Simulation summary

Formula	Space group	Case	Method	Remark	Result
SrGe₂O₅	P1̄, #2	-	GW (G₀W₀@r2SCAN)	-	calculated smallest direct gap 5.20 eV; quasiparticle renormalization factor Z at the VBM 0.78; Z factor at the conduction band edge 0.84; calculated E_g^SOC 5.15 eV; calculated min. direct gap (incl. SOC) 5.20 eV
Gd₃Ga₅O₁₂ (gadolinium gallium garnet)	Ia3̄d, #230	-	vdW-DF-cx	in its own antiferromagnetic order	net magnetic moment μ 0.00 μB/atom
amorphous MgAl2O4	-	interstitial O, mean over sites	HSE06	this method failed its lab check; a learned potential made the glass	(0/2−) CTL above the VBM 1.80 eV; (0/2−) CTL below the CBM 3.37 eV
KTiVF₆	C2/c, #15	-	r2SCAN+U	-	zz component of the K electric-field-gradient tensor in its principal axis system -1.19 ×10²¹ V/m²; K-site field-gradient asymmetry parameter 0.36; magnitude of e²qQ/h at the K site 1.74 MHz; highest ν_NQR(K) 0.889 MHz; zz component of the Ti electric-field-gradient tensor in its principal axis system 8.13 ×10²¹ V/m²; Ti-site field-gradient asymmetry parameter 0.26
BaYFeO₄	Pnma, #62	-	r2SCAN+U	-	specific heat at constant volume at 298 K 0.417 J/(g K)
Tl₂BaNbCl₈	P2/m, #10	-	r2SCAN+rVV10 shifted to the HSE06 gap	-	calculated onset–gap separation (E_onset − E_gap) 1.28 eV; direct absorption edge (α = 10 μm⁻¹) 3.31 eV; direct absorption coefficient at 589 nm 0.25 per μm; theoretical maximum power conversion efficiency of a 0.5 μm thick solar cell from direct absorption 4.2 %
SmFe₂Ge₂	I4/mmm, #139	-	r2SCAN	-	unscreened Drude plasma energy 3.90 eV; lowest unscreened intraband plasma energy over electric-field directions 3.70 eV; position of the lowest plasmon resonance 16.19 eV; localized surface plasmon resonance quality factor −ε_1/ε_2 at 633 nm 0.02; solar-weighted absorptance of an optically thick sample 48 %; daylight transmittance of a 10 nm film 33 %
CaLaPH₂	Cmcm, #63	-	r2SCAN	-	splitting of the top two valence bands 0.57 eV
C₆H₄Cu₂N₂S₂	Ama2, #40	-	r2SCAN+rVV10	-	splitting of the top two valence bands 0.48 eV
Mg2TiTa2N6	C2/m	-	r2SCAN	-	elastic shear modulus 107 GPa; E 268 GPa; Poisson's ratio 0.26; crystallographic density D_x 7.31 g/cc; K 177 GPa; universal anisotropy 3.0
LaHfIr₂	P4/mmm, #123	-	PBEsol	without LO-TO splitting	ω_max(Γ) 174 cm-1
amorphous Sb18Se42Te40	-	-	r2SCAN+rVV10	a learned potential made the glass	dens. 5.384 g/cc; E 19.003 GPa; average distance between bonded atoms 2.698 Å; per-atom formation energy -0.016 eV atom⁻¹
Rb₂Hg₂PdBr₄Cl₄	C2/m, #12	-	r2SCAN+rVV10	-	first-neighbor distance r(Pd–Cl) 2.32 Å; first-neighbor distance r(Hg–Br) 2.47 Å; first-neighbor distance r(Rb–Cl) 3.34 Å
ZrPt3S2Se6	P3m1	neutral Pt vacancy (site 2 of 3), 36-atom cell	rev-vdW-DF2	-	N(E) within ~0.4 eV of E_F 0.366 states/eV per atom
ThAg₅	F4̄3m, #216	-	r2SCAN	-	mean atomic volume 20.0 Å³ per atom
monoclinic gallium oxide	-	Oᵢ defect	r2SCAN with HSE06 band edges	-	(+/0) CTL above the VBM 1.36 eV; (+/0) CTL below the CBM 2.82 eV; (0/−) CTL above the VBM 3.12 eV; (0/−) CTL below the CBM 1.06 eV
Zn₄GaAl₃	R3̄m, #166	-	r2SCAN	-	crystallographic density D_x 5.58 g/cc; cohesion energy 2.39 eV atom⁻¹; Fermi-level density of states 0.294 per eV per atom
La2Au4AlGe3	P-4m2	-	r2SCAN	-	average Bader charge of La 1.63 e; average Bader charge of Au -1.24 e; average Bader charge of Al 1.63 e; average Bader charge of Ge 0.02 e
Mg6GeO8	Fm-3m	-	HSE06	-	calculated VBM–CBM gap 6.18 eV
Ni₅Pt	P6̄2m, #189	-	r2SCAN	-	net magnetic moment μ 0.69 μB/atom
K₃Pt₃Si₂Bi	P6̄2m, #189	-	PBEsol	-	crystallographic density D_x 8.28 g/cc; Fermi-level density of states 0.44 per eV per atom
Zr₃Pt₂NiGa₃	P6̄2m, #189	-	PBEsol+DMFT	-	largest long-lived d-shell local moment in the paramagnetic state 0.038 Bohr magnetons; maximum instantaneous local moment of a d shell 1.023 Bohr magnetons; quasiparticle mass enhancement 1/Z 1.029
VAt₂	P3̄m1, #164	-	r2SCAN+rVV10	-	ab-plane effective electron mass 1.4 m_0; electron effective mass along [001] 11 m_0
Zr₄C₃	C2/m, #12	-	r2SCAN	-	average interband ε₂ between 800 and 2500 nm 22